Computed values

Formula  Symmetry  Theory  Result
RbPbF3  R3c  r²SCAN  cell volume (hexagonal axes, 30 atoms) 615.9 Å³; volume per atom 20.53 Å³
Ni₄Cu₅  I4/mmm, #139  PET-OMat-S (machine-learned potential)  cell volume (Z = 2) 202.6 Å³